Calculated properties

With MACE-MPA-0 (machine-learned potential), we obtain for cubic LiAlCr4S8 [F-43m] a unit cell volume of 1015 Å³ and a number of formula units Z of 4.
Calculations on Pt2Mo-type VNi2 with MACE-MPA-0 (machine-learned potential) yield a unit cell volume of 69.40 Å³ and a number of atoms in the cell of 6.
With PET-OMat-S (machine-learned potential), we obtain for monoclinic MgCd2Hg2Te5 [Cm] a unit cell volume of 723.8 Å³, a number of atoms in the cell of 20 and a volume per atom of 36.19 Å³.
Calculations on tetragonal Rh4NiRuAl6 [I4/mmm] with DFT (LDA) yield a unit cell volume of 303.8 Å³ and a number of atoms in the cell of 24.